Computed values

Calculations on rhombohedral rubidium iodate (R3m) with r²SCAN yield an effective LO phonon energy ħω_LO of 30 meV.
With GGA-PBEsol, we obtain for monoclinic Cu₃PSSe₃ (Cm) an E_f of -0.18 eV/atom.